| Formula | Symmetry | Case | Method | WF [eV] |
|---|---|---|---|---|
| YbB₂ | P6/mmm, no. 191 | (0001) face, outermost layer 2 B, subsurface Yb | DFT (r2SCAN) | 5.7 |
| Ta₂N | P3̄1m, no. 162 | (112̄1) face, outermost layer 3 Ta, subsurface 2 N | DFT (r2SCAN) | 4.2 |